Simulation summary

mBEEF run on Rh3In2S2 shandite finished: unit cell volume (hexagonal axes) = 371.5 Å³, number of formula units Z = 3
HSE12s run on BaPtGaSnGe (Aem2) finished: unit cell volume (20 atoms) = 468.0 Å³
DFT-PBE run on tetragonal Zn4Sb2S (P4/mmm, no. 123) finished: unit cell volume = 164.5 Å³, number of formula units Z = 1, volume per atom = 23.50 Å³
r²SCAN+rVV10 run on tetragonal rutile tin dioxide finished: conventional cell volume (Z = 2) = 72.06 Å³, volume per atom = 12.01 Å³
r²SCAN+rVV10 run on monoclinic Ba5CuC2O2 (Pm, no. 6) finished: volume of the unit cell = 1719 Å³, number of atoms in the cell = 60, volume per atom = 28.65 Å³
r²SCAN0 run on AgI (F-43m) finished: unit cell volume (8 atoms) = 286.7 Å³
DFT-PBE run on cubic SiGeC4As8 (P-43m, no. 215) finished: conventional cell volume = 1037 Å³, number of atoms in the cell = 14, volume per atom = 74.07 Å³
DFT (LDA) run on orthorhombic BaSnO3 (barium stannate) (Cmcm, no. 63) finished: volume of the conventional unit cell = 280.4 Å³, number of formula units Z = 4
DFT-r2SCAN run on tetragonal BaAuSn3 (I4mm, no. 107) finished: conventional cell volume = 286.0 Å³, number of formula units Z = 2, volume per atom = 28.60 Å³
DFT-r2SCAN run on SrRhNiSb2 (P4/nmm) finished: volume of the conventional unit cell = 212.0 Å³, number of formula units Z = 2
PET-OMat-S (machine-learned potential) run on rhombohedral SrAu3 (R-3m, no. 166) finished: unit cell volume (hexagonal axes, Z = 3) = 296.7 Å³
DFT-r2SCAN run on tetragonal SrMgAuSn2 (I-4m2, no. 119) finished: unit cell volume = 260.4 Å³, number of atoms in the cell = 10